Calculated properties

Ba₂SrSc₂O₆ in I4/mmm, at 600 K by r2SCAN → cubic forces at classical thermal displacements percent of harmonic 21, four phonon percent of heat carrying phonons scattering 16, tunnelling percent of conductivity 20
AcSF in P4/nmm, S vacancy defect (Vac_{S}) by DD-RSH-CAM (remark: further charges may be stable) → transition level above valence band (+2/+1) 2.96 eV, transition level below conduction band (+2/+1) 0.62 eV
Ga4SbAs3 in P-43m, O on As's site by r²SCAN+rVV10 with HSE06 band edges → zero phonon line (hole capture at charge 0) 0.56 eV, relaxation energy (hole capture at charge 0) 0.65 eV, mean phonon energy (hole capture at charge 0) 17 meV, lower bound on the Huang Rhys factor (hole capture at charge 0) 38.0, classical barrier to nonradiative capture (hole capture at charge 0) 0.00 eV
Y2(CN2)3 in C2/m, electrons by r²SCAN + SOC → Seebeck coefficient at 300 K (doping 1e+18 per cm³) -595 μV/K, Seebeck coefficient at 300 K (doping 1e+19 per cm³) -397 μV/K, Seebeck coefficient at 300 K (doping 1e+20 per cm³) -199 μV/K, Seebeck coefficient at 300 K (doping 1e+21 per cm³) -36 μV/K
MgV₂Rh₃ in P4/mmm by r2SCAN → shear modulus 83.0 GPa, Young's modulus 215 GPa, Poisson ratio 0.30, density 8.55 g/cm³, hydrostatic bulk modulus 175 GPa, universal anisotropy index 0.61
Tl2HgS2 in P-1 by r²SCAN+rVV10 → density 8.04 g/cm³, cohesive energy 2.63 eV/atom
Ca₂TiSnSi₂O₁₀ in P1̄, Al dopant on a Sn site (Al_{Sn}) by HSE06 → transition level above valence band (+1/0) 1.15 eV, transition level below conduction band (+1/0) 3.89 eV, transition level above valence band (0/-1) 1.36 eV, transition level below conduction band (0/-1) 3.69 eV
Zr₂TiSnO₈ in P2 by r2SCAN → largest shear thickness coupling k2 10.4 %, largest clamped film e31f 1.29 C/m², largest harvesting figure 7.9 GPa
HfMoGa in Imma by PBEsol → lowest optical phonon at the zone centre (negative if imaginary) 103.6 cm⁻¹, electron-phonon coupling constant λ 0.474, electrons' mean free path at 300 K 4.588 nm
MgTi4O8 in F-43m, wavelength: 633, thickness: 10 by PBEsol → yellowness b* -17, chroma C* 18, share of sunlight that a flat surface absorbs 77 %, transmittance of daylight through a film 10 nm thick 97 %, width of the hyperbolic range of photon energy 0.00 eV, contrast of the reflectance between polarisations at 633 nm 0 points
Pd₈SbSe₂ in C2/m by r2SCAN → states at the Fermi level per eV per atom of its element (Pd 4d) 0.34, states at the Fermi level per eV per atom of its element (Sb 5s) 0.098, states at the Fermi level per eV per atom of its element (Sb 5p) 0.34, states at the Fermi level per eV per atom of its element (Se 4p) 0.48
SrBiO₃ in R3 by r2SCAN (remark: signs depend on the cell's orientation) → electrons' part of the Pockels coefficient (r41) 0.00 pm/V, electrons' part of the Pockels coefficient (r33) 1.41 pm/V, electrons' part of the Pockels coefficient (r51) 0.28 pm/V, electrons' part of the Pockels coefficient (r22) -2.96 pm/V, electrons' part of the Pockels coefficient (r11) 0.21 pm/V, electrons' part of the Pockels coefficient (r13) 0.22 pm/V